DFT results

Mg2HfZn9 (R-3m)
functional: r2SCAN
V/N: 15.6 Å3/atom